DFT results

According to HSE06, CuP2U [I4/mmm] has an average volume per atom of 17.0 Å3/atom.